monoclinic CuMgScS₃ (space group P2₁/m) by r²SCAN -> C44 17.5 GPa, C55 39.1 GPa, C66 9.4 GPa, C15 -5.4 GPa, C25 -0.2 GPa, C35 4.0 GPa
monoclinic Ba₇GaTa₁₆O₄₈ (space group Cm) by B3LYP (remark: the magnetic order is undecided) -> magnetic moment per atom 0.01 μB/atom
La2Ni6ZnGe (space group C2/m) by r²SCAN -> zz component of the La electric-field-gradient tensor in its principal axis system -2.84 ×10²¹ V/m², EFG asymmetry (La) 0.25, absolute value of the nuclear quadrupole coupling constant of lanthanum 14.1 MHz, position of the highest-frequency peak in the lanthanum NQR spectrum 3.01 MHz, zz component of the Zn electric-field-gradient tensor in its principal axis system -9.56 ×10²¹ V/m², EFG asymmetry (Zn) 0.04
triclinic WSb₂O₆ (space group P1̄), N-on-O substitution, Wyckoff position 2i (0.02, 0.74, 0.94), at the chemical potential limit that most favours the defect by r2SCAN with HSE06 band edges -> formation energy at the VBM for charge state +3 0.85 eV, formation energy at the VBM for charge state +2 1.22 eV, formation energy at the VBM for charge state -1 3.73 eV
LiBeGaCl4 (space group P21/m) by r2SCAN+rVV10 -> nearest-neighbour Be–Cl distance 2.01 Å, nearest-neighbour Li–Cl distance 2.45 Å, nearest-neighbour Ga–Cl distance 2.81 Å
orthorhombic In₂TiO₅ (indium titanate) (space group Pnma) by r²SCAN -> mean linear thermal expansivity at 1000 K 8.2 ×10⁻⁶ K⁻¹, mean linear thermal expansivity at 1300 K 8.3 ×10⁻⁶ K⁻¹
a-Si₀.₇₆Mg₀.₂₄O₁.₇₆ by r2SCAN+rVV10 (remark: a learned potential made the glass) -> mass density 2.38 g/cc
orthorhombic MgZn₃O₄ (space group Pmn2₁), H in an interstitial position by r2SCAN with HSE06 band edges -> charge-state transition level (0/+) referenced to the VBM 3.15 eV, charge-state transition level (0/+) under the CBM 0.06 eV
Ta4WMn (space group P4/mmm), (100) surface, ending in half a plane of Ta2Mn over Ta2W by r²SCAN -> outward displacement of the outermost Ta atoms relative to the slab centre -0.06 Å, outward displacement of the outermost Mn atoms relative to the slab centre -0.43 Å
Mo3Ti on amorphous SiO2 by r2SCAN with HSE06 band edges (remark: a learned potential made the glass; doubtful) -> Schottky barrier height for holes 5.218 eV
hexagonal YZrB₄ (space group P6/mmm), (1+1) SL by r²SCAN -> bulk resistivity at room temperature 9.2 micro-ohm cm
monoclinic CdZn₃Hg₂S₅Se (space group Cm), (001) plane strained biaxially by +1.2% by PBEsol -> computed minimum direct band gap 0.402 eV
Ti(0001) contact to single-layer α-In₂Se₃ (tetrahedral In down) by r2SCAN+rVV10 with HSE06 band edges (remark: the sheet didn't stay whole; this method failed a lab check: a barrier's change between two contacts, against spectra) -> Schottky barrier height for electrons 0.795 eV, Schottky barrier height for holes 0.742 eV
Y2ZnSn (space group P21/m) by r²SCAN -> 5p orbital population per Sn atom (occupied states) 3.5, occupied Sn 5p band centre relative to E_F -2.15 eV
tetragonal Ca₂Pd₆As₂P₃ (space group I4/mmm) by r²SCAN -> r2SCAN square-wire resistivity ρ (w = 8 nm, T = 300 K, any SOC correction included) 48.6 micro-ohm cm, electron Drude lifetime τ_D at T = 300 K from r2SCAN, with spin–orbit correction if any 6.7 fs, phonon-limited resistivity at 77 K from the Ziman formula (r2SCAN, including any spin-orbit correction) 7.25 micro-ohm cm, plasma frequency ω_p (r²SCAN, with any spin-orbit correction) 4.44 eV, phonon-limited temperature coefficient of resistivity α (300 K) 0.352 % per K, maximum-to-minimum directional resistivity ratio from r2SCAN with any spin-orbit coupling correction 1.00
alpha-copper(II) orthovanadate by r²SCAN -> hole effective mass at 3° from the b axis 3.2 m_e, m* of holes at 8° from the normal to (100) 10 m_e, hole effective mass m_h* at 3° from the (001) normal 34 m_e